We ran r2SCAN+rVV10 on rhombohedral Tl3NpSb3S8 [R-3m, #166] and found that its unit cell volume (hexagonal axes, Z = 3) is 1220 Å³ and its volume per atom is 27.10 Å³. When wurtzite SiGe [P63mc] is calculated with GFN1-xTB (tight binding), the unit cell volume is 92.64 Å³ and the number of formula units Z is 2.